First-principles data

1. CaO₈TeZr₂ (Cmmm, orthorhombic), O-site vacancy (V_O), 4i site at (0, 0.32, 0), under the growth conditions most favorable for the defect: r2SCAN with HSE06 band edges formation energy at the VBM for charge state +2 -2.04 eV, formation energy at the VBM for charge state 0 3.95 eV
2. BSi₂Ti₆(21-30) surface (P-62m, hexagonal): r2SCAN surface formation energy 2.5 J/m²
3. tetragonal potassium niobium oxide, +5.4% shear, axes [110] and [001]: MACE-MPA-0+D3(BJ) (machine-learned potential) strain energy E_s 8.064 meV per atom, shear stress σ_s 3.918 GPa
4. HfNiGa2 (I4mm): r2SCAN (remark: metallic, and in good metals electrons carry most of the heat) ratio of bulk modulus to shear modulus 1.80, longitudinal acoustic velocity 4.99 km/s, transverse sound velocity 2.82 km/s, average sound velocity 3.13 km/s, Debye temperature (Θ_D) 379 K, minimum lattice contribution to the thermal conductivity 0.97 W m⁻¹ K⁻¹
5. copper(II) hexafluorozirconate (P-1, triclinic), for T = 300 K: r2SCAN lattice heat conductivity 2.2 W m⁻¹ K⁻¹, lattice thermal conductivity without isotope scattering 2.2 W m⁻¹ K⁻¹, lattice thermal conductivity at a grain size of 100 nm 2.0 W m⁻¹ K⁻¹, phonon thermal diffusivity 0.90 mm²/s, C_V per unit volume 2.47 MJ/(m³ K), heat-capacity-weighted mean anharmonic linewidth relative to frequency (%) 6.5
6. BeCd2ZnTe4 (R3m): r2SCAN ΔE_f -0.5 eV atom⁻¹
7. scheelite scandium orthovanadate, Sc-site vacancy (v_Sc), in the growth environment that most promotes this defect: r2SCAN with HSE06 band edges energy of defect formation with the Fermi level at the gap centre 3.53 eV
8. Al₂MnNb (P4/mmm, tetragonal): r2SCAN lightness (L*) 78, a* (CIELAB colour) 1, b* (CIELAB color) 0.00, chroma in the CIE L*a*b* colour space 1